{"formula": "4H-carborundum", "case": "O interstitial neighboring Sc substituting for Si", "xc": "HSE06", "binding energy of the complex for EF at the VBM (isolated defects minus complex) [eV]": 1.45, "binding energy of the complex for EF at midgap (isolated defects minus complex) [eV]": 0.88, "binding energy of the complex for EF at the CBM (isolated defects minus complex) [eV]": 0.10, "binding energy of the complex for neutral defects (isolated defects minus complex) [eV]": 1.57}
{"formula": "baddeleyite-type hafnium dioxide", "case": "Hf vacancy neighboring Ti substituting for Hf", "xc": "HSE06", "remark": "the host may rearrange around Ti_Hf–v_Hf(-2); Ti_Hf–v_Hf can rearrange into a lower defect; the host may rearrange around v_Hf(-2)", "binding energy of the complex for (Ti_Hf–V_Hf) (q = -2) formed from Ti_Hf (q = 0) + V_Hf (q = -2) (isolated defects minus complex) [eV]": 0.63}
{"formula": "alpha-quartz silicon dioxide", "case": "H interstitial neighboring S substituting for O", "xc": "PBE0", "remark": "the host may rearrange around S_O–H_i(+2)", "binding energy of the complex for (S_O–H_i) (q = +2) formed from S_O (q = +1) + H_i (q = +1) (isolated defects minus complex) [eV]": -1.03}